Simulation summary

Q: What does DFT (PBEsol) give for InGa2Al3P6 [P3m1]?
A: The conventional cell volume is 253.4 Å³ and the number of atoms in the cell is 12.

Q: What does r2SCAN meta-GGA give for TiBeB [P63/mmc]?
A: The conventional cell volume is 58.38 Å³ and the number of atoms in the cell is 6.

Task: estimate the r2SCAN meta-GGA result for NiAlSi [P3m1].
Answer: conventional cell volume (9 atoms) 123.9 Å³

Task: estimate the DFT (PBEsol) result for WPtNi2 [I-4m2].
Answer: conventional cell volume 101.8 Å³ and number of atoms in the cell 8

Q: What does PET-OMat-S (machine-learned potential) give for CuSn3 [Pm-3m]?
A: The conventional cell volume is 95.34 Å³ and the number of atoms in the cell is 4.

Task: estimate the MACE-MPA-0+D3(BJ) (machine-learned potential) result for In2SeS [Cm].
Answer: conventional cell volume 686.1 Å³ and number of atoms in the cell 24

Q: What does DFT (PBEsol) give for CsLiTa2O6 [Fm-3m]?
A: The conventional cell volume (40 atoms) is 518.8 Å³.

Q: What does DFT (PBEsol) give for BaAuGa2 [Cmcm]?
A: The conventional cell volume is 382.4 Å³ and the number of formula units Z is 4.

Q: What does r2SCAN+U give for PbMnF6 [R-3]?
A: The conventional cell volume (hexagonal axes, Z = 3) is 368.9 Å³ and the volume per atom is 15.37 Å³.

Task: estimate the DFT-LDA result for BiSbS3 [Immm] (remark: doubtful: it relaxed to a cell whose proportions differ from the given one's by over 8%).
Answer: conventional cell volume 471.6 Å³ and number of atoms in the cell 20

Q: What does DFT-LDA give for La4SbAs3 [Pm-3m]?
A: The conventional cell volume is 233.5 Å³, the number of formula units Z is 1 and the volume per atom is 29.19 Å³.

Q: What does HSE06 hybrid DFT give for BeZn3S2Se2 [R3m]?
A: The conventional cell volume (hexagonal axes) is 480.3 Å³, the number of formula units Z is 3 and the volume per atom is 20.01 Å³.